1. ordered Cs0.5Rb0.5ClF (space group I4mm, tetragonal): r²SCAN hole mass (in the ab plane) 3.5 m_e
2. AgNpBr4 (space group P2/m, monoclinic): r2SCAN+rVV10 hole mass (along b) 0.73 m_e
3. FeAs4 (space group C2/m, monoclinic): r²SCAN hole mass (along b) 0.098 m_e, hole mass (at 18° from a) 0.57 m_e, hole mass (at 18° from the normal to the ab plane) 3.1 m_e
4. Ag2AlAsS4 (space group P1, triclinic): r²SCAN hole mass (at 17° from the normal to the ac plane) 1.4 m_e, hole mass (at 19° from [101]) 2.6 m_e, hole mass (at 12° from [10−1]) 3.3 m_e
5. AgBSe2 (space group Pna2_1, orthorhombic): r²SCAN hole mass (along a) 0.21 m_e, hole mass (along b) 1.2 m_e, hole mass (along c) 1.6 m_e
6. TlAgHfS3 (space group P2_1/m, monoclinic): r²SCAN hole mass (along b) 0.49 m_e, hole mass (along [101]) 1.4 m_e
7. Li7Nb8O24 (space group P1): r²SCAN hole mass (at 6° from a) 4.0 m_e, hole mass (at 7° from [01−1]) 8.8 m_e, hole mass (at 2° from [011]) 36 m_e
8. In2PuO6 (space group P4_2/mnm, tetragonal): r²SCAN hole mass (in the ab plane) 6.4 m_e, hole mass (along c) 6.7 m_e
9. SbOBr (space group C2/m, monoclinic): r2SCAN+rVV10 hole mass (at 7° from a) 0.27 m_e, hole mass (at 7° from the normal to the ab plane) 2.3 m_e, hole mass (along b) 3.7 m_e
10. C18H15NO4 (space group P-1, triclinic): r2SCAN+rVV10 hole mass (at 4° from b) 3.9 m_e, hole mass (at 6° from a) 10 m_e
11. C6H8N4O6S2 (space group C2/c, monoclinic): r2SCAN+rVV10 hole mass (along b) 2.0 m_e, hole mass (along a) 3.5 m_e
12. CaCm2H8 (space group Immm, orthorhombic): r²SCAN hole mass (along a) 0.098 m_e, hole mass (along b) 0.18 m_e, hole mass (along c) 30 m_e
13. ordered K0.5Na0.5InBr3 (space group R3, rhombohedral): r2SCAN+rVV10 hole mass (in the ab plane) 2.5 m_e, hole mass (along c) 1.6 m_e
14. C24H32N2NiO10 (space group P-1, triclinic): r2SCAN+rVV10 hole mass (along a) 3.3 m_e
15. CdICl2 (space group P-1): r2SCAN+rVV10 hole mass (at 15° from [1−10]) 0.84 m_e, hole mass (at 11° from [110]) 1.6 m_e
16. YCuSe2 (space group P2/m, monoclinic): r²SCAN hole mass (at 16° from c) 0.55 m_e, hole mass (at 16° from the normal to the bc plane) 0.76 m_e, hole mass (along b) 0.88 m_e